First-principles data

Q: What does PBEsol give for Sc₄SiPS₂ (F222, no. 22)?
A: The unit cell volume (Z = 4) is 576.9 Å³.

Q: What does PET-OMat-S (machine-learned potential) give for SnTe2 (P-3m1) (remark: doubtful: it relaxed to a cell whose proportions differ from the given one's by over 8%)?
A: The volume of the conventional unit cell (Z = 1) is 94.98 Å³ and the volume per atom is 31.66 Å³.